First-principles data

Calculations on F2MnNiO2 in Cmmm, orthorhombic with r2SCAN meta-GGA (remark: not the ground state; doubtful: it includes the strain energy of another functional's geometry) yield a heat of formation of -1.9 eV per atom.

With DFT (PBEsol), we obtain for RuW7 in C2/m, monoclinic a V/N of 15 A^3/atom.